Calculated properties

1. BaSr(311) slab (space group No. 227), t_film = 11.5 Å: MACE-MPA-0 (machine-learned potential) specific surface energy 0.30 J/m^2
2. La2PtCuSi4 (space group Amm2): r2SCAN V_zz at the Cu nucleus 0.65 ×10²¹ V/m², EFG asymmetry (Cu) 0.70, absolute value of the nuclear quadrupole coupling constant of copper 3.46 MHz, highest Cu NQR frequency 1.87 MHz